Calculated properties

Compound, Space group, Theory, Result
Al₂GaAs₃, P3m1, revPBE+D3(BJ), volume of the conventional unit cell 134.7 Å³; number of atoms in the cell 6
GaBP2, P-4m2, DFT-PBE, cell volume V (4 atoms) 63.63 Å³
Ir₄RhFe, P4/mmm, DFT-r2SCAN, cell volume V 82.74 Å³; number of formula units Z 1; volume per atom 13.79 Å³
CeCd(PO4)2, I-4m2, r²SCAN+rVV10, conventional cell volume 290.9 Å³; number of formula units Z 2; volume per atom 12.12 Å³
Hf2TiSiO8, I-4m2, PET-OMat-S (machine-learned potential), unit-cell volume 279.8 Å³; number of atoms in the cell 24
In₂CaGe₂, P-3m1, DFT-r2SCAN, unit cell volume (5 atoms) 125.3 Å³
Ga₆AsP₅, C222, PET-OMat-S (machine-learned potential), volume of the unit cell 511.7 Å³; number of atoms in the cell 24; volume per atom 21.32 Å³
Rh₂LaGe₇, Cmmm, DFT-r2SCAN, cell volume V 1589 Å³; number of atoms in the cell 80
In₂NiPd₃Au₂, Amm2, DFT-r2SCAN, unit cell volume 258.7 Å³; number of formula units Z 2
Hf₂N₂S, Immm, DFT-r2SCAN, cell volume 165.8 Å³; number of formula units Z 2
K2CdBr4, C2/m, DFT-PBEsol, unit-cell volume 432.7 Å³; number of atoms in the cell 14; volume per atom 30.91 Å³
Al₅Ni₃PtRu, P4mm, DFT-PBEsol, unit cell volume (10 atoms) 125.5 Å³; volume per atom 12.55 Å³